Li2C2H2N10·3H2O in P-1 by r2SCAN+D4 -> unit cell volume 455.0 Å³, number of formula units Z 2, volume per atom 9.100 Å³
Sr<sub>4</sub>In<sub>2</sub>Zn<sub>6</sub>Sn<sub>3</sub>Ge<sub>5</sub> in Fmm2 by HSE06 -> unit cell volume 1877 Å³, number of atoms in the cell 80
CuS2 in Pnnm by SevenNet-0 (machine-learned potential) -> unit cell volume 98.88 Å³, number of atoms in the cell 6
OsRuFe<sub>2</sub>P<sub>8</sub> in C2/m by PBEsol -> unit cell volume 321.9 Å³, number of atoms in the cell 24, volume per atom 13.41 Å³
cobaltkieserite (CoSO<sub>4</sub>·H<sub>2</sub>O) by r2SCAN+U+rVV10 -> unit cell volume 346.7 Å³, number of formula units Z 4
Sc<sub>2</sub>Ir<sub>5</sub>BeB<sub>2</sub> in P4/mbm by r2SCAN -> unit cell volume 253.6 Å³, number of formula units Z 2, volume per atom 12.68 Å³
Ba<sub>2</sub>Pd<sub>4</sub>P<sub>2</sub>SbAs in I4mm by PBEsol -> unit cell volume 431.2 Å³, number of formula units Z 2
RbFeMo<sub>2</sub>O<sub>8</sub> in P-3m1 by HSE06+D3 (remark: D3 may have made this false) -> unit cell volume (12 atoms) 204.4 Å³
RhTeI in P3m1 by rev-vdW-DF2 -> unit cell volume 81.93 Å³, number of atoms in the cell 3, volume per atom 27.31 Å³
ZnPtPd<sub>2</sub> in P4/mmm by r2SCAN -> unit cell volume (4 atoms) 58.39 Å³
CrB-type NiB by PET-MAD-S 1.6 (machine-learned potential) -> unit cell volume 63.09 Å³, number of atoms in the cell 8
Rh<sub>3</sub>InGaS<sub>2</sub> in R-3m by PBEsol -> unit cell volume (hexagonal axes) 347.4 Å³, number of formula units Z 3, volume per atom 16.54 Å³
Na<sub>2</sub>MgSiS<sub>4</sub> in I-42m by PBEsol -> unit cell volume 314.7 Å³, number of formula units Z 2
IrO<sub>2</sub> in Pa-3 by vdW-DF -> unit cell volume 122.9 Å³, number of formula units Z 4
MoP in F-43m by PET-OMat-S (machine-learned potential) -> unit cell volume (8 atoms) 159.0 Å³, volume per atom 19.87 Å³
fluorite-type NiSi<sub>2</sub> by PET-MAD-S 1.6 (machine-learned potential) -> unit cell volume 154.9 Å³, number of atoms in the cell 12, volume per atom 12.90 Å³
GaBiO<sub>4</sub> in Cmmm by SevenNet-l3i5 (machine-learned potential) -> unit cell volume 148.6 Å³, number of formula units Z 2, volume per atom 12.38 Å³
PaTe5 in Cmcm by vdW-DF-cx -> unit cell volume 845.3 Å³, number of atoms in the cell 24
NbBiO5 in P4/n by PET-OMat-S (machine-learned potential) -> unit cell volume 206.6 Å³, number of formula units Z 2
BaSrZn<sub>2</sub>In<sub>2</sub> in P-3m1 by PET-OMat-S (machine-learned potential) -> unit cell volume (6 atoms) 177.9 Å³
SrCa2As2 in P-3m1 by r2SCAN -> unit cell volume (Z = 1) 153.5 Å³, volume per atom 30.71 Å³
2H delafossite AgAlO<sub>2</sub> by r2SCAN -> unit cell volume 87.98 Å³, number of atoms in the cell 8, volume per atom 11.00 Å³
CaWS<sub>4</sub> in I4<sub>1</sub>/a by r2SCAN -> unit cell volume (Z = 4) 585.8 Å³, volume per atom 24.41 Å³
Na<sub>4</sub>MgNi<sub>3</sub>O<sub>8</sub> in R-3m by r2SCAN -> unit cell volume (hexagonal axes) 468.5 Å³, number of formula units Z 3, volume per atom 9.760 Å³